DFT results

Crystal	Space group	Functional	Hole effective mass along the b axis [m_0]	Effective mass of holes at 12° to the c-axis [m_0]
monoclinic KAgZnCl4	P21/m, monoclinic	r²SCAN+rVV10	3.6	35